In2CaF4 [I4/mmm] was studied in r²SCAN+rVV10, where its conventional cell volume equals 231.1 Å³ and its number of formula units Z equals 2.
Within MACE-MPA-0 (machine-learned potential), calcite (calcium carbonate) is found to have a volume of the unit cell (hexagonal axes) of 378.5 Å³ and a number of formula units Z of 6.
Within r²SCAN+rVV10, Sc₅Co₄Cu [P4/mmm] (remark: doubtful: the cells may be in different spin or electronic states, so their differences needn't come from the stated change) is found to have a unit cell volume of 151.5 Å³ and a number of formula units Z of 1.
GeSi₁₇C₁₈ [Cm] was studied in HSE06+D3, where its unit cell volume equals 730.1 Å³, its number of formula units Z equals 2 and its volume per atom equals 10.14 Å³.
ScPt5As [P4/mmm] was studied in PBEsol, where its cell volume V equals 111.5 Å³ and its number of atoms in the cell equals 7.
Within PET-OMat-S (machine-learned potential), Hf2ScN [P63/mmc] is found to have a volume of the unit cell of 142.4 Å³ and a number of formula units Z of 2.
Within r2SCAN, Na₂LaBiSe₃S [Pm] is found to have a unit cell volume (8 atoms) of 216.0 Å³.
BaSrO₂ [P4mm] was studied in r2SCAN, where its unit cell volume equals 232.2 Å³ and its number of formula units Z equals 3.
Mn₅Bi [P4/nmm] was studied in r2SCAN, where its unit-cell volume (12 atoms) equals 236.5 Å³ and its volume per atom equals 19.71 Å³.
C₂H₉N₄O₄P [Cc] was studied in HSE06+D3, where its volume of the conventional unit cell (Z = 4) equals 716.6 Å³ and its volume per atom equals 8.957 Å³.
ordered KLi₂P₀.₅Sb₀.₅ [Pmm2] was studied in optPBE-vdW, where its conventional cell volume equals 198.3 Å³ and its number of atoms in the cell equals 8.
Sn(OH)Cl [C2/m] was studied in r²SCAN+rVV10, where its volume of the conventional unit cell (16 atoms) equals 273.3 Å³ and its volume per atom equals 17.08 Å³.